* C17H15NO3 (P-1, no. 2): r²SCAN+rVV10 electron effective mass at 19° from [110] 2.9 m0, me* at 10° from a 3.5 m0
* CuTcBr6 (C2/m, no. 12): r²SCAN+rVV10 average volume per atom 26.9 Å3/atom
* ZnC2H6 (P21/c, no. 14): r²SCAN+rVV10 E above hull 156 meV/atom, crystal binding energy relative to isolated atoms 3.52 eV atom⁻¹, crystal density 1.92 g/cm3
* Hg-1212 (Hg-1212), (001) surface plane, Hg-terminated, with O beneath, from the bulk band edges: r2SCAN meta-GGA surface electron affinity (EA) 4.48 eV